rSCAN gives the Ni-Al compound NiAl₂ [P-3m1] (remark: doubtful) a mean Fermi velocity of 6.037 10⁵ m/s.

r²SCAN+rVV10 gives zinc indium telluride [R3m] a formation energy of -0.40 eV per atom.

r²SCAN gives the Ba-Co-Ga compound BaCo₅Ga₆ [P6/mmm] (remark: the magnetic order is undecided) a largest atomic moment of 1.97 μB, a magnetisation of 0.00 T, a size of the spin polarisation at Fermi level of 0.0 % and a lead of parallel spins over the best other order of -2 meV per magnetic atom.

r²SCAN+rVV10 gives LiAgNb₂O₆ (lithium silver niobium oxide) [Cc] a density of 5.84 g/cm³, an energy above competing phases of 26 meV/atom and a cohesive energy of 5.99 eV/atom.

optB86b-vdW predicts that Bi₂InAlS₅ (bismuth indium aluminum sulfide) [P3m1] has a density of 5.49 g/cm³ and an energy above competing phases of 143 meV/atom.

PBEsol predicts that hcp silver [P6₃/mmc] (ε_[1-100] = +3%, uniaxial) (remark: doubtful) has an energy relative to the unstrained cell of 4.558 meV/atom.

PBEsol, with HSE06's band energies predicts that antifluorite potassium sulfide (carriers: holes) has a hole mobility from full matrix elements, along the best axis of 0 cm²/(V s), a weighted hole mobility, the mobility times the density-of-states mass to the power 3/2 of 15 cm²/(V s), a momentum relaxation time of holes of 1 fs, an acoustic phonons' share of the holes' resistance of 15 % and a holes' density-of-states mass on HSE06's bands of 21.46 mₑ.

PBEsol predicts that a substitutional Ag dopant in copper (sublattice concentration 1/27) has a substitution energy of 0.45 eV.

LDA gives (111)-oriented germanium strained by +1.2% and fully capped with CH₃ and CCH groups in a 2:1 ratio (remark: counted from the hydrogen-terminated face) an added surface stress of 0.0904 N/m.

PBEsol gives Mo₄Ni₃Al₅B₄ (molybdenum nickel aluminum boride) [Pmmm] a magnetic moment of 0.00 μB per atom.

HSE06 predicts that Li₅CuS₃ (lithium copper sulfide) [P3m1] has a calculated band gap of 3.22 eV.

r²SCAN gives NaI₂O₄F₃ [C2/m] a density of 4.41 g/cm³.